Simulation summary

compound & symmetry & case & observed & functional & remark & result \\
\hline
TaLiTeO$_{6}$ (001) surface & P-42$_{1}$m & - & - & r2SCAN+rVV10 & - & surface ionization potential (IP) 7.2 eV \\
Au$_{2}$AgNiBa$_{6}$ & R3 & - & - & r2SCAN meta-GGA & - & number of electrons in occupied 5p states per Ba atom 6.0; Ba 5p-band center vs. E$_{F}$ (occupied states) -14.38 eV; number of electrons in occupied 3d states per Ni atom 9.2; Ni 3d-band center vs. E$_{F}$ (occupied states) -1.34 eV; number of electrons in occupied 4d states per Ag atom 9.9; Ag 4d-band center vs. E$_{F}$ (occupied states) -5.01 eV \\
Sn$_{3}$Te$_{4}$ (0001) surface & R-3m & - & - & r2SCAN+rVV10 & - & E$_{vac}$ − E$_{F}$ 5.0 eV \\
GaCd$_{2}$AgSe$_{4}$ & Pm & - & GaCd2AgSe4 (orthorhombic wurtzite superstructure): density = 5.763 g/cm³ (calculated from lattice parameters) & r2SCAN+rVV10 & - & ρ$_{calc}$ 5.57 g/cm3 \\
AuMnAg$_{14}$ & P-1 & - & - & GGA-PBEsol & - & N(E) within ~0.4 eV of E$_{F}$ 0.312 states/eV per atom; spin polarization P close to the Fermi level -16.20 %; highest spin magnetic moment among all atomic sites 4.119 μB; Ag$_{7}$Au–Ag$_{7}$Mn mixing energy (C2/m endmembers as reference) -7.921 meV atom⁻¹ \\
CoMn & Cmmm & - & - & PET-OMat-S (machine-learned potential) & not the ground state & lowest optical phonon frequency at Γ (imaginary shown as negative) 172.5 cm-1 \\
PtPdNi$_{2}$ & P4/mmm & - & - & r2SCAN meta-GGA & - & magnitude of the Ni spin magnetic moment with spin-orbit coupling 0.94 μB; magnitude of the Pd spin magnetic moment with spin-orbit coupling 0.36 μB; magnitude of the Pt spin magnetic moment with spin-orbit coupling 0.39 μB; net spin moment with SOC 2.48 μB per formula unit \\
TaZr$_{2}$La$_{3}$N$_{6}$ & C2/m & - & - & r2SCAN meta-GGA & - & N(E$_{F}$) including spin-orbit coupling 0.30 per eV per atom; SOC-corrected cohesive energy 6.56 eV atom⁻¹ \\
RhY$_{4}$Te$_{2}$Se & P2/m & - & - & r2SCAN+rVV10 & - & average Bader charge of Y 1.70 e; average Bader charge of Rh -2.39 e; average Bader charge of Te -1.42 e; average Bader charge of Se -1.56 e \\
Sr2AuScO4 & Pbcn & - & - & r2SCAN meta-GGA & - & total magnetic moment per atom 0.0 μ_B/atom \\
Ga$_{3}$PdSr & I4mm & - & - & r2SCAN meta-GGA & - & interband part of Im ε(ω) at a photon energy of 0.5 eV 37; interband part of Im ε(ω) at a photon energy of 0.75 eV 24; interband part of Im ε(ω) at a photon energy of 1 eV 36; interband part of Im ε(ω) at a photon energy of 1.25 eV 41; interband part of Im ε(ω) at a photon energy of 1.5 eV 40; interband part of Im ε(ω) at a photon energy of 2 eV 13 \\
InAlCrF6 & C2 & - & - & r2SCAN+U & - & elastic stiffness constant C$_{11}$ 68.8 GPa; elastic stiffness constant C$_{12}$ 42.1 GPa; elastic stiffness constant C$_{13}$ 21.5 GPa; elastic stiffness constant C$_{22}$ 74.4 GPa; elastic stiffness constant C$_{23}$ 20.7 GPa; elastic stiffness constant C$_{33}$ 36.7 GPa \\
MoScO$_{4}$ & P2/c & - & - & r2SCAN0 & - & calculated band gap E$_{g}$ 2.8 eV \\
alpha-aluminium oxide & - & Mg$_\text{Al}$–Ge$_\text{Al}$ center & - & HSE06 hybrid DFT & - & metastable charge-state transition level (0/−) referenced to the VBM 6.47 eV; metastable charge-state transition level (0/−) under the CBM 1.63 eV; metastable charge-state transition level (−/2−) referenced to the VBM 5.70 eV; metastable charge-state transition level (−/2−) under the CBM 2.41 eV \\
MnZnBaSe$_{3}$ & Cmcm & at 300 K & - & r2SCAN+rVV10 & - & frequency ω at which the normalized cumulative κ$_{L}$ of 100 nm grains reaches 50% 59 cm-1; frequency ω at which the normalized cumulative κ$_{L}$ of 100 nm grains reaches 90% 124 cm-1 \\
Ga$_{2}$Pt$_{2}$CaSr & P-3m1 & - & - & r2SCAN meta-GGA & metallic, and in good metals electrons carry most of the heat & B/G 3.33; compressional wave velocity 3.40 km s⁻¹; v$_{t}$ 1.57 km s⁻¹; mean sound velocity v$_{m}$ 1.77 km s⁻¹; T$_{D}$ 187 K; lower limit of lattice thermal conductivity 0.46 W m⁻¹ K⁻¹ \\